r2SCAN predicts that Sc3CO2 in No. 70 has a net magnetic moment of 0.00 μB/formula unit. MS1 gives Co2Ni in No. 139 a net magnetic moment of 4.31 μB/formula unit. r2SCAN predicts that Ag2TcF7 in C2/c has a net magnetic moment of 0.00 μB/formula unit. HSE06 predicts that rhodochrosite (MnCO3) in R-3c has a net magnetic moment of 0.00 μB/formula unit.